Computed values

NiScON [P4/mmm] by DFT-r2SCAN => volume 10.2 Å³ per atom
MgGeB<sub>2</sub>O<sub>6</sub> [C2/c] by DFT-r2SCAN => bulk over shear modulus 1.65, longitudinal sound speed 9.28 km/s, transverse sound speed 5.38 km/s, mean sound speed 5.97 km/s, Debye temperature 864 K, minimum lattice thermal conductivity 2.6 W/(m K)